At the r2SCAN meta-GGA level, hexagonal Zr3Ir2PtAl3 (P-62m, no. 189) shows a Zr-site Vzz of 5.55 ×10²¹ V/m², a ηQ(Zr) of 0.33, a magnitude of e²qQ/h at the Zr site of 23.6 MHz, a maximum zirconium nuclear quadrupole resonance (NQR) frequency of 6.93 MHz, an Al-site Vzz of 1.06 ×10²¹ V/m² and a ηQ(Al) of 0.23. According to r2SCAN meta-GGA, orthorhombic SmNiGa4 (Cmcm, no. 63) has an interband ε2 at 3 eV of 18 and an interband ε2 at 5 eV of 8.2. At the r2SCAN meta-GGA level, Ca3Au2Sn3 (Cmcm) shows a Ca 3d projected DOS at the Fermi level (states/eV per Ca atom) of 0.27, an Au 5d projected DOS at the Fermi level (states/eV per Au atom) of 0.094, a Sn 5s projected DOS at the Fermi level (states/eV per Sn atom) of 0.022 and a Sn 5p projected DOS at the Fermi level (states/eV per Sn atom) of 0.48. At the r²SCAN+rVV10 level, the interface between Rh(111) and LiAlO2(100) (γ-LiAlO2 type) (remark: this method failed a lab check: a work of adhesion's change between two substrates) shows an equilibrium contact angle of 136 degrees. At the r2SCAN meta-GGA level, trigonal NaZnGaF6 (P-31c, no. 163) shows a mn* parallel to the (001) plane of 0.54 m0 and a c-axis electron effective mass of 0.65 m0. At the DFT (PBEsol) level, rhombohedral CoAg (R-3m, no. 166) (biaxial ε∥ = -0.8%, (0001) plane) shows a length of lattice vector a of 2.650 Å, a cell length c of 13.40 Å, a mass per unit volume of 10.20 g cm⁻³, an average nearest-neighbor distance of 2.650 Å, a minimum first-shell distance around Co of 2.650 Å and a largest Co–ligand distance in the first coordination shell of 2.706 Å. At the r2SCAN meta-GGA level, tetragonal ZrRhPtZn (I-4m2, no. 119) shows a Zr-site Vzz of -1.85 ×10²¹ V/m², a ηQ(Zr) of 0.00, a magnitude of e²qQ/h at the Zr site of 7.87 MHz, a maximum zirconium nuclear quadrupole resonance (NQR) frequency of 2.36 MHz, a Rh-site Vzz of 3.27 ×10²¹ V/m² and a ηQ(Rh) of 0.00. According to r2SCAN meta-GGA, Y2NiSn3 (Cm) has a real dielectric function ε1(633 nm) of 1.1 and an imaginary part of the dielectric constant at a wavelength of 633 nm of 22. At the r2SCAN meta-GGA level, SrPdZn2Al (Imm2) shows a Sr 4d projected DOS at the Fermi level (states/eV per Sr atom) of 0.70, a Pd 4d projected DOS at the Fermi level (states/eV per Pd atom) of 0.18, a Zn 3d projected DOS at the Fermi level (states/eV per Zn atom) of 0.010 and an Al 3p projected DOS at the Fermi level (states/eV per Al atom) of 0.69. At the r2SCAN meta-GGA level, trigonal PbBAsO5 (P3_1, no. 144) (remark: signs depend on the cell's orientation) shows an ionic contribution to the Pockels coefficient r33 of -1.20 pm/V, an ionic contribution to the Pockels coefficient r22 of 0.53 pm/V, an ionic contribution to the Pockels coefficient r11 of -0.63 pm/V, an ionic contribution to the Pockels coefficient r41 of 0.30 pm/V, an ionic contribution to the Pockels coefficient r51 of -0.04 pm/V and an ionic contribution to the Pockels coefficient r13 of -0.32 pm/V. According to r²SCAN+rVV10, CoMnSe2 (P-4m2) has a distance between the nearest cobalt and selenium atoms of 2.47 Å and a distance between the nearest manganese and selenium atoms of 2.47 Å. At the r2SCAN meta-GGA level, tetragonal La2MgIn5 (I4/mmm, no. 139) shows a shear modulus G of 36.3 GPa, an elastic modulus of 88.7 GPa, a Poisson's ratio ν of 0.22, a mass per unit volume of 6.77 g cm⁻³, a K of 53.3 GPa and a universal anisotropy index A^U of 0.09.